First-principles data

## tetragonal MnP3Pt7Y2 [I-4m2, no. 119]
r2SCAN results
average Bader charge of Y: 1.88 e
average Bader charge of Mn: 1.11 e
average Bader charge of Pt: -0.63 e
average Bader charge of P: -0.16 e

## MoReN [P63mc], gap: HSE06, wavelength: 365, period: 100, width: 30, height: 150
Meep, on PBEsol results
wire-grid PER at 365 nm: 49.7 dB
wire-grid polarizer transmittance at 365 nm: 58 %

## monoclinic C14H4Cl2N2O6 [P2_1/c, no. 14]
r²SCAN+rVV10 results
m*h,b: 3.5 m₀
hole mass mh at 8 degrees from [10−1]: 20 m₀

## rhombohedral CGaZr2 [R3m, no. 160]
PET-MAD-S 1.6 (machine-learned potential) results
minimum optical phonon frequency ω_min at the Γ point (imaginary modes negative): 99.68 cm⁻¹

## monoclinic FGdO3Te [P2_1/m, no. 11]
r2SCAN results
Te–O nearest-neighbor distance: 1.84 angstrom
Gd–F nearest-neighbor distance: 2.24 angstrom

## BaGe2O5 [Cmce]
HSE06 results
E_f: -2.09 eV per atom

## K2CuMn2(SeH)Se3 [Aem2]
HSE06 results
calculated smallest direct gap: 2.72 eV

## CuAu-ordered AsGa2Sb
r²SCAN and r²SCAN+rVV10 results
highest polar longitudinal optical phonon frequency: 260 cm⁻¹

## hexagonal CmF3 [P6_3/mmc, no. 194]
r2SCAN results
nearest-neighbour distance d(Cm–F): 2.35 angstrom

## monoclinic MoS4Te2W2 [Cm, no. 8], under uniaxial strain of +2% in the [010] direction
optB88-vdW results
remark: doubtful
electron effective mass: 0.75 m₀

## amorphous Al77Ti23 oxide
r²SCAN+rVV10 results
remark: a learned potential made the glass
density ρ: 3.38 g/cm3

## tetragonal CuNPtSr2 [P4/mmm, no. 123]
r2SCAN results
real relative permittivity (n² − k²) at 633 nm: 12
imaginary relative permittivity (2nk) at 633 nm: 11

## monoclinic B2MnO6Sn2 [C2/m, no. 12]
r²SCAN+U+rVV10 results
per-atom electron population of the occupied Mn(3d) states: 5.2
occupied Mn 3d band centre relative to the VBM: -2.10 eV
per-atom electron population of the occupied Sn(5s) states: 1.6
occupied Sn 5s band centre relative to the VBM: -4.49 eV
per-atom electron population of the occupied Sn(5p) states: 1.2
occupied Sn 5p band centre relative to the VBM: -3.45 eV

## rhombohedral S2Sb2Te [R3m, no. 160]
HSE06 + SOC results
σa/τ (undoped, 600 K): 0.0093 ×10¹⁸ per Ω m s
σa/τ (undoped, 900 K): 0.17 ×10¹⁸ per Ω m s
σcc/τ at zero doping and T = 600 K: 0.0057 ×10¹⁸ per Ω m s
σcc/τ at zero doping and T = 900 K: 0.091 ×10¹⁸ per Ω m s

## monoclinic AgAlSSe [Cc, no. 9], S-on-Al antisite
r²SCAN with HSE06 band edges results
unpaired electron number in the q = +1 state: 0.00
unpaired electron number in the q = 0 state: 1
unpaired electron number in the q = -1 state: 0.00
unpaired electron number in the q = -2 state: 1
unpaired electron number in the q = -3 state: 0.00

## tetragonal Ge3NiY [I4mm, no. 107]
r2SCAN results
per-atom electron population of the occupied Ge(4p) states: 2.8
centre of gravity of the occupied Ge 4p states with respect to the Fermi energy: -4.11 eV